DFT results

## strontium hexaboride (Pm-3m), conduction-band electrons
r2SCAN+SOC results
remark: The undoped crystal's own electrons and holes change the coefficient by 10 μV/K or more up to 10¹⁹ per cm³ at 300 K, up to 10²⁰ at 600 K and up to 10²⁰ at 900 K, and the second set's often at heavier doping and lower temperature too. Those values, of which some even have their sign reversed, hang on the gap, and on giving electrons and holes the same relaxation time. r2SCAN usually makes a gap too narrow. HSE06 gives these bands a gap of 0.41 eV
peak thermoelectric power factor per relaxation time at 300 K for a thermopower magnitude of 100 μV/K or more: 6.3 ×10¹⁰ W/(m K² s)
peak thermoelectric power factor per relaxation time at 600 K for a thermopower magnitude of 100 μV/K or more: 17 ×10¹⁰ W/(m K² s)
peak thermoelectric power factor per relaxation time at 900 K for a thermopower magnitude of 100 μV/K or more: 30 ×10¹⁰ W/(m K² s)

## TiW2 (I4/mmm)
r2SCAN results
PDOS(EF) of titanium 3d orbitals per eV per atom of Ti: 0.84
PDOS(EF) of tungsten 5d orbitals per eV per atom of W: 0.81

## AgBiTe2 (R-3m)
r2SCAN+SOC results
remark: The undoped crystal's own electrons and holes change the coefficient by 10 μV/K or more up to 10²⁰ per cm³ at 300 K, up to 10²⁰ at 600 K and up to 10²¹ at 900 K, and the second set's often at heavier doping and lower temperature too. Those values hang on the overlap, and on giving electrons and holes the same relaxation time. r2SCAN can close a real gap. HSE06 gives these bands a gap of 0.15 eV
Seebeck coefficient along a at zero doping and T = 300 K: 28 μV/K
Seebeck coefficient along a at zero doping and T = 600 K: 33 μV/K
Seebeck coefficient along a at zero doping and T = 900 K: 26 μV/K
thermoelectric power of the undoped crystal parallel to the c axis at 300 K: 5 μV/K
thermoelectric power of the undoped crystal parallel to the c axis at 600 K: 6 μV/K
thermoelectric power of the undoped crystal parallel to the c axis at 900 K: 0 μV/K

## RuP2O7 (P-1)
r2SCAN results
minimum phosphorus–oxygen bond distance d_min: 1.51 angstrom
minimum ruthenium–oxygen bond distance d_min: 1.94 angstrom

## Ba4Mn3O10 (Cmce)
r2SCAN+U results
magnetization M: 0.0 μB per atom

## ordered Hg0.75Zn0.25Se (R3m)
r2SCAN results
crystallographic density Dx: 7.350 g/cm^3
average distance from each atom to its closest neighbor: 2.588 angstrom
lattice parameter a: 4.269 angstrom
c-axis length: 42.21 angstrom
mean bond length between the Se site and its 4 nearest neighbours: 2.625 angstrom

## IGZO (P2/m), N_O–Zn_Ga center, an ordered alloy
HSE06 results
E_bind ((N_O-Zn_Ga) (q = -1) formed from N_O (q = 0) + Zn_Ga (q = -1), positive means attraction): -0.15 eV
E_bind ((N_O-Zn_Ga) (q = -2) formed from N_O (q = -1) + Zn_Ga (q = -1), positive means attraction): -0.65 eV

## MnGeO4 (C2/m)
PBEsol results
remark: doubtful
electron band mass: 0.91 m_0

## Sr2NiCuP2 (P-6m2)
HSE06 results
density of states within about 0.4 eV of the Fermi energy: 0.210 states/eV per atom

## tristrontium aluminate (I4/mmm), +2.4% biaxial strain in the (100) plane, other dimensions held
HSE06 results
calculated lowest direct bandgap: 3.812 eV
observed: unstrained Sr3Al2O6 (Pa-3): band gap = 6.3 eV

## BaCuFeF7 (Cc)
r2SCAN+U and HSE06 results
C11: 120 GPa
C12: 41.1 GPa
C13: 48.0 GPa
C22: 105 GPa
C23: 56.4 GPa
C33: 82.0 GPa

## Rb2EuBr4 (Pbam)
HSE06 results
calculated direct band gap: 3.12 eV

## ordered Sc2Mo0.5W0.5N4 (F222)
optB88-vdW results
remark: doubtful: it includes the strain energy of another functional's geometry
formation energy per atom: -1.3 eV atom⁻¹

## Ruddlesden–Popper Li2SrNb2O7 (I4/mmm)
r2SCAN results
elastic shear modulus: 74.5 GPa
Young's modulus E: 184 GPa
Poisson ratio: 0.23
crystallographic density Dx: 4.70 g/cm^3
incompressibility K: 92.1 GPa
universal elastic anisotropy (AU): 1.4

## Pbcn Mo2C(101) on R-3m CuAlO2(01-12)
r2SCAN+rVV10 with HSE06 band edges results
remark: this method failed a lab check: a barrier's change between two metals on one substrate
n-SBH: 2.02 eV
p-SBH: 1.48 eV

## HfTiO4 (I41/a)
r2SCAN results
hole eff. mass (ab plane): 1.9 m_0
hole eff. mass (c direction): 3.6 m_0

## Zr3GeO8 (I-42m)
PBEsol results
elastic shear modulus: 66 GPa
Young's modulus E: 180 GPa

## Mn2FeGe (F-43m)
r2SCAN results
crystallographic density Dx: 7.68 g/cm^3
E_hull (compound itself excluded from the hull): 88 meV per atom
E_coh: 3.80 eV atom⁻¹
D(EF): 0.59 per eV per atom

## ScCu4Ga (F-43m)
r2SCAN results
interband ε2 at 0.5 eV: 0.09
interband ε2 at 0.75 eV: 7.4
interband ε2 at 1 eV: 41
interband ε2 at 1.25 eV: 101
interband ε2 at 1.5 eV: 78
interband ε2 at 2 eV: 31

## ordered BaSe0.25Te0.75 (Pmmm), -2.4% biaxial strain in the (001) plane
SevenNet-l3i5 (machine-learned potential) results
energy relative to the unstrained structure: 6.449 meV per atom
average in-plane normal stress (+ tensile, − compressive): -1.075 GPa

## YCrO4F (C2/m)
GW (G0W0 from r2SCAN) results
calculated band gap: 4.8 eV

## rhombohedral GeTe(11-20)/tetragonal CdSnP2(101) interface
r2SCAN+rVV10 results
work per unit area to separate the interface into two free surfaces: 0.868 J/m2
minimum interfacial distance: 2.39 angstrom
interface dipole potential: 0.792 eV

## LaCu3Mn4O12 (Im-3)
r2SCAN+U results
C11: 339 GPa
C12: 147 GPa
C44: 111 GPa

## SrC2 (Cmcm)
r2SCAN results
magnetization M: 0.0 μB per atom

## C10H11N3O (Cc)
r2SCAN+rVV10 results
ratio of bulk modulus to shear modulus: 2.04
compressional wave velocity: 3.98 km s⁻¹
transverse speed of sound: 2.17 km s⁻¹
mean sound velocity vm: 2.42 km s⁻¹
TD: 342 K
minimum lattice contribution to the thermal conductivity: 1.0 W/(m K)

## KSb2(PO4)(SO4)2 (P-1), conduction-band electrons
r2SCAN+SOC results
Seebeck coefficient α for a doping density of 1e+18/cm³ at 900 K: -725 μV/K
Seebeck coefficient α for a doping density of 1e+19/cm³ at 900 K: -527 μV/K
Seebeck coefficient α for a doping density of 1e+20/cm³ at 900 K: -329 μV/K
Seebeck coefficient α for a doping density of 1e+21/cm³ at 900 K: -134 μV/K

## Y2PtSn2 (C2/m)
r2SCAN results
formation energy per atom: -1.0 eV atom⁻¹

## BiIn3S4 (Cc)
HSE06+D3 results
mean atomic volume: 24 Å³ per atom

## bixbyite indium oxide (Ia-3), C_O–F_O center
HSE06 results
remark: C_O–F_O(+7) may not be converged
metastable (7+/6+) transition level above the valence band: 1.12 eV
metastable (7+/6+) transition level below the conduction band: 1.49 eV

## monoclinic hafnium oxide (P2_1/c), In_Hf–Sr_Hf center
HSE06 results
E_bind ((In_Hf-Sr_Hf) (q = -3) formed from In_Hf (q = -1) + Sr_Hf (q = -2), positive means attraction): -0.31 eV

## HfFeIrIn (F-43m)
r2SCAN results
d ln M/d ln V: 1.23
incompressibility K: 163 GPa

## HgC4N2H14Br4 (P2_1/c)
r2SCAN+D4 results
elastic shear modulus: 7 GPa
Young's modulus E: 18 GPa